Simulation summary

BiF7Xe (P2_1/c) / r2SCAN+rVV10 / energy above the convex hull 51 meV atom⁻¹ / energy of cohesion 2.54 eV atom⁻¹ / density 5.20 g/cm3 / formation energy E_f calculated with spin–orbit coupling (SOC) -1.516 eV atom⁻¹
InP5 (Pmc2_1) / r2SCAN+rVV10 / energy above the convex hull 103 meV atom⁻¹ / energy of cohesion 3.41 eV atom⁻¹ / density 3.51 g/cm3
CuKRb4Sb2 (R-3m) / r2SCAN+rVV10 / energy above the convex hull 25 meV atom⁻¹ / energy of cohesion 2.20 eV atom⁻¹ / density 3.72 g/cm3 / formation energy E_f calculated with spin–orbit coupling (SOC) -0.451 eV atom⁻¹
BaFe4O7Y (P2_1) / r2SCAN+U / energy above the convex hull 39 meV atom⁻¹ / density 5.16 g/cm3
P2SrZn2 (P-3m1) / r2SCAN / energy above the convex hull 0.0 meV atom⁻¹ / energy of cohesion 3.14 eV atom⁻¹ / density 4.55 g/cm3
KGaPu2Cl8 (P2/m) / r2SCAN+U / energy above the convex hull 98 meV atom⁻¹ / density 3.73 g/cm3
Cl6SrZn2 (C2/c) / r2SCAN+rVV10 / energy above the convex hull 49 meV atom⁻¹ / energy of cohesion 3.35 eV atom⁻¹ / density 3.10 g/cm3
Ge2MgNiO6 (C2/c) / r2SCAN+U / energy above the convex hull 13 meV atom⁻¹ / density 4.98 g/cm3
coesite (O2Si) / r2SCAN / energy above the convex hull 14 meV atom⁻¹ / energy of cohesion 6.46 eV atom⁻¹ / density 2.90 g/cm3; vs experiment: cohesive energy = 6.3685 eV per atom (coesite, 0 K), density = 2270 kg/m³ (α tridymite)
Na8Sb2Po (Immm) / r2SCAN+rVV10 / energy above the convex hull 9 meV atom⁻¹ / energy of cohesion 2.21 eV atom⁻¹ / density 3.44 g/cm3 / formation energy E_f calculated with spin–orbit coupling (SOC) -0.636 eV atom⁻¹
B2CaO6V (P-1) / r2SCAN+U / energy above the convex hull 38 meV atom⁻¹ / density 3.37 g/cm3
MgNiO4Sn (Imma) / r2SCAN+U / energy above the convex hull 12 meV atom⁻¹ / density 5.49 g/cm3 / formation energy E_f calculated with spin–orbit coupling (SOC) -2.059 eV atom⁻¹